First-principles data

At the r2SCAN with HSE06 band edges level, an In-on-Cu antisite defect (InCu) in delafossite CuInO₂ (in the growth environment that most promotes this defect) (remark: further charges may be stable) shows a defect formation enthalpy with the Fermi energy at midgap of 2.16 eV.
According to r2SCAN+rVV10 with HSE06 band edges, N on Se's site in As2SeS2 (P21/c) (in the growth that favours it most) has a defect formation enthalpy with the Fermi energy at midgap of 2.95 eV.